Simulation summary

Calculations on AgIr2Sc3 (space group P4/mmm, tetragonal) with MS-PBEl yield a unit cell volume (Z = 1) of 107.0 Å³.

With r²SCAN, we obtain for Au2C2Ta2Ti (space group R-3m, rhombohedral) a unit-cell volume (hexagonal axes, Z = 3) of 294.2 Å³ and a volume per atom of 14.01 Å³.

With rev-vdW-DF2, we obtain for ClI5Mn2 (space group Amm2, orthorhombic) a cell volume V of 515.1 Å³ and a number of formula units Z of 2.

With PBE, we obtain for Ag2EuLi3 (space group P6/mmm, hexagonal) a conventional cell volume of 127.5 Å³ and a number of formula units Z of 1.

Calculations on Ge2Sb4Si (space group P2_1/m, monoclinic) with PBEsol yield a conventional cell volume of 446.3 Å³, a number of formula units Z of 2 and a volume per atom of 31.88 Å³.

Calculations on MgO (space group P4/mmm) with optB88-vdW yield a unit-cell volume (2 atoms) of 31.67 Å³.

With LDA, we obtain for CGe (space group P6_3/mmc, hexagonal) a volume of the unit cell (4 atoms) of 62.73 Å³ and a volume per atom of 15.68 Å³.

With PBEsol, we obtain for As4CaCd5 (space group P-3m1, trigonal) a unit cell volume (Z = 1) of 231.1 Å³.

With optPBE-vdW, we obtain for As2Ga2In2PSb (space group P2, monoclinic) a cell volume V of 222.0 Å³, a number of atoms in the cell of 8 and a volume per atom of 27.75 Å³.

With PBEsol, we obtain for CHfOSn (space group R3m, rhombohedral) a unit-cell volume (hexagonal axes, Z = 3) of 198.8 Å³.

With PET-MAD-S 1.6 (machine-learned potential), we obtain for As3GaIn4P2 (space group Imm2, orthorhombic) a volume of the conventional unit cell of 523.1 Å³ and a number of formula units Z of 2.

With r²SCAN, we obtain for Cs3InO3 (space group C2/m) a unit cell volume of 710.1 Å³ and a number of atoms in the cell of 28.